With r2SCAN, we obtain for CsYP₂O₇ (space group P2₁/c) a theoretical smallest direct gap of 5.92 eV. Calculations on C8H6Cl3NO (space group Pc) with r2SCAN+rVV10 yield an E_hull of 240 meV/atom, an E_coh of 4.82 eV per atom and a crystallographic density D_x of 1.81 g/cm^3.